Computed values

When a vacancy on the O sublattice (V_O) in triclinic Rb2Li2SiO4 (space group P-1, #2) (2i site at (0.23, 0.21, 0.9)) is calculated with r2SCAN with HSE06 band edges (remark: further charges may be stable), the zero-phonon transition energy for hole capture by the q = 0 defect is 2.98 eV, the relaxation energy E_rel (hole capture, initial charge 0) is 1.25 eV, the ⟨ħω⟩ (h⁺ capture, initial q = 0) is 69 meV, the lower limit of the Huang-Rhys parameter for hole capture at q = 0 is 18.0, the crossing-point barrier for nonradiative multiphonon hole capture by the center in charge state 0 is 0.60 eV and the vertical emission energy for radiative hole capture by the 0 state is 1.73 eV. When orthorhombic Co2(SeO3)F2 (space group Pnma, #62) is calculated with r2SCAN+U, the net magnetic moment μ is 0.00 μ_B/atom. When p-type carriers in trigonal SrAg2Te2 (space group P-3m1, #164) is calculated with HSE06 + SOC, the peak τ-scaled power factor σS²/τ at 300 K is 5.2 ×10¹⁰ W/(m K² s), the peak τ-scaled power factor σS²/τ at 600 K is 16 ×10¹⁰ W/(m K² s) and the peak τ-scaled power factor σS²/τ at 900 K is 28 ×10¹⁰ W/(m K² s). When monoclinic ordered Rb0.5K0.5C (space group Cc, #9) is calculated with GGA-PBEsol, the electron band mass is 1.54 mₑ. When monoclinic Co2Ni2Pt5 (space group C2/m, #12) is calculated with r²SCAN, the mean Bader charge on cobalt atoms is 0.62 e, the mean Bader charge on nickel atoms is 0.38 e and the mean Bader charge on platinum atoms is -0.40 e. We ran r²SCAN on ScRhAgAu (space group Pmmm) and found that its ε″ (interband, 0.5 eV) is 6.1, its ε″ (interband, 0.75 eV) is 10, its ε″ (interband, 1 eV) is 22, its ε″ (interband, 1.25 eV) is 35, its ε″ (interband, 1.5 eV) is 51 and its ε″ (interband, 2 eV) is 38. We ran r²SCAN on cubic NbMn4Sn (space group F-43m, #216) and found that its elastic constant C11 is 160 GPa, its elastic constant C12 is 52.1 GPa and its elastic constant C44 is 71.5 GPa. We ran GGA-PBEsol on monoclinic AgAuNi6In2 (space group Cm, #8) and found that its density of states within about 0.4 eV of the Fermi energy is 1.060 states/eV per atom and its mixing energy relative to AgNi3In and AuNi3In in the P-1 structure is -3.292 meV/atom.